Calculated properties

[r2SCAN+DMFT at 600 K with no U on the anions and a fixed double counting] alpha-MnAs (P63/mmc): visible light transmittance of a 10 nm metal film (DMFT) = 23 %, calculated paramagnetic-state gap in the dynamical mean-field theory calculation of optical properties = 0.0 eV, ratio of DMFT to DFT optical spectral weight up to 0.5 eV = 70 %, DMFT-calculated linear absorption coefficient for 5000 nm light = 23.3 per μm, DMFT-calculated reflectivity R at λ = 5000 nm = 81 %, α_sol (flat surface, DMFT) = 41.5 % [expt.: band gap 0 eV (metallic, no gap)]